[r2SCAN+rVV10] monoclinic Ge3SCl4 in Cc: 4s orbital population per Ge atom (occupied states) = 1.9, mean energy of the filled germanium 4s states measured from the valence band edge = -5.73 eV, 4p orbital population per Ge atom (occupied states) = 1.7, 3p orbital population per S atom (occupied states) = 4.5, mean energy of the filled sulfur 3p states measured from the valence band edge = -2.23 eV, 3p orbital population per Cl atom (occupied states) = 5.3
[r2SCAN+rVV10] orthorhombic Tl2HgCl4 in Pbam: 6s orbital population per Tl atom (occupied states) = 1.9, mean energy of the filled thallium 6s states measured from the valence band edge = -3.16 eV, 6p orbital population per Tl atom (occupied states) = 0.8, 5d orbital population per Hg atom (occupied states) = 10, mean energy of the filled mercury 5d states measured from the valence band edge = -5.52 eV, 3p orbital population per Cl atom (occupied states) = 5.5
[r2SCAN meta-GGA] CaBe2Ge2-type SrPd2Sb2: 4d orbital population per Pd atom (occupied states) = 9.4, centroid of the occupied Pd 4d PDOS (EF = 0) = -3.28 eV, 5s orbital population per Sb atom (occupied states) = 1.7, centroid of the occupied Sb 5s PDOS (EF = 0) = -9.60 eV, 5p orbital population per Sb atom (occupied states) = 3.7, centroid of the occupied Sb 5p PDOS (EF = 0) = -3.26 eV
[r2SCAN meta-GGA] orthorhombic Mg6NiAu5 in Cmmm: 3d orbital population per Ni atom (occupied states) = 9.1, centroid of the occupied Ni 3d PDOS (EF = 0) = -1.30 eV, 5d orbital population per Au atom (occupied states) = 9.8, centroid of the occupied Au 5d PDOS (EF = 0) = -5.15 eV
[r2SCAN meta-GGA] orthorhombic Tm3Ir3Ga8 in Immm: 4p orbital population per Ga atom (occupied states) = 2.2, centroid of the occupied Ga 4p PDOS (EF = 0) = -3.65 eV
[r2SCAN+rVV10] Li4Ra3As4 in Immm: 4s orbital population per As atom (occupied states) = 1.8, mean energy of the filled arsenic 4s states measured from the valence band edge = -9.49 eV, 4p orbital population per As atom (occupied states) = 4.7, mean energy of the filled arsenic 4p states measured from the valence band edge = -1.54 eV
[r2SCAN meta-GGA] orthorhombic Y3Ag2Ga9 in Immm: 4d orbital population per Y atom (occupied states) = 2.2, centroid of the occupied Y 4d PDOS (EF = 0) = -2.55 eV, 4d orbital population per Ag atom (occupied states) = 9.7, centroid of the occupied Ag 4d PDOS (EF = 0) = -5.80 eV, 4s orbital population per Ga atom (occupied states) = 1.1, centroid of the occupied Ga 4s PDOS (EF = 0) = -7.01 eV
[r2SCAN+rVV10] hexagonal CsEuS2 in P6_3/mmc: 5p orbital population per Cs atom (occupied states) = 5.9, centroid of the occupied Cs 5p PDOS (EF = 0) = -8.15 eV, 5d orbital population per Eu atom (occupied states) = 1.8, 4f orbital population per Eu atom (occupied states) = 6.4, centroid of the occupied Eu 4f PDOS (EF = 0) = -0.99 eV, 3p orbital population per S atom (occupied states) = 4.8
[r2SCAN meta-GGA] orthorhombic MgVO(AsO4) in P2_12_12_1: 2p orbital population per O atom (occupied states) = 5.1, mean energy of the filled oxygen 2p states measured from the valence band edge = -5.23 eV
[r2SCAN meta-GGA] tetragonal Sr2Pt4ZnSb3 in P-4m2: 5d orbital population per Pt atom (occupied states) = 9.2, centroid of the occupied Pt 5d PDOS (EF = 0) = -3.54 eV, 3d orbital population per Zn atom (occupied states) = 10, centroid of the occupied Zn 3d PDOS (EF = 0) = -7.50 eV, 5s orbital population per Sb atom (occupied states) = 1.7, centroid of the occupied Sb 5s PDOS (EF = 0) = -10.27 eV
[r2SCAN meta-GGA] MgRuSb in Pnma: 4d orbital population per Ru atom (occupied states) = 7.8, centroid of the occupied Ru 4d PDOS (EF = 0) = -2.16 eV, 5s orbital population per Sb atom (occupied states) = 1.6, centroid of the occupied Sb 5s PDOS (EF = 0) = -10.34 eV, 5p orbital population per Sb atom (occupied states) = 3.7, centroid of the occupied Sb 5p PDOS (EF = 0) = -4.01 eV
[r2SCAN+rVV10] monoclinic RbBiZnTe3 in P2_1/m: 4p orbital population per Rb atom (occupied states) = 6.0, mean energy of the filled rubidium 4p states measured from the valence band edge = -11.07 eV, 6s orbital population per Bi atom (occupied states) = 2.0, mean energy of the filled bismuth 6s states measured from the valence band edge = -10.28 eV, 6p orbital population per Bi atom (occupied states) = 2.5, 3d orbital population per Zn atom (occupied states) = 10
[r2SCAN meta-GGA] orthorhombic CaYIr6B4 in Pmmm: 4d orbital population per Y atom (occupied states) = 2.1, centroid of the occupied Y 4d PDOS (EF = 0) = -3.11 eV, 5d orbital population per Ir atom (occupied states) = 7.9, centroid of the occupied Ir 5d PDOS (EF = 0) = -3.85 eV, 2p orbital population per B atom (occupied states) = 2.6, centroid of the occupied B 2p PDOS (EF = 0) = -5.34 eV
[r2SCAN meta-GGA] AgMo6Se8 Chevrel phase: 4d orbital population per Ag atom (occupied states) = 9.8, centroid of the occupied Ag 4d PDOS (EF = 0) = -3.82 eV, 4d orbital population per Mo atom (occupied states) = 5.2, centroid of the occupied Mo 4d PDOS (EF = 0) = -2.46 eV, 4p orbital population per Se atom (occupied states) = 4.4, centroid of the occupied Se 4p PDOS (EF = 0) = -3.33 eV
[r2SCAN+U] monoclinic CrOF in P2_1/m: 3d orbital population per Cr atom (occupied states) = 4.0, mean energy of the filled chromium 3d states measured from the valence band edge = -2.96 eV, 2p orbital population per O atom (occupied states) = 5.0, mean energy of the filled oxygen 2p states measured from the valence band edge = -3.96 eV, 2p orbital population per F atom (occupied states) = 5.6, mean energy of the filled fluorine 2p states measured from the valence band edge = -5.87 eV
[r2SCAN+rVV10] rhombohedral LaIn2GaI6 in R3: 4s orbital population per Ga atom (occupied states) = 1.9, mean energy of the filled gallium 4s states measured from the valence band edge = -3.63 eV, 4p orbital population per Ga atom (occupied states) = 1.1, 5p orbital population per I atom (occupied states) = 5.2, mean energy of the filled iodine 5p states measured from the valence band edge = -2.14 eV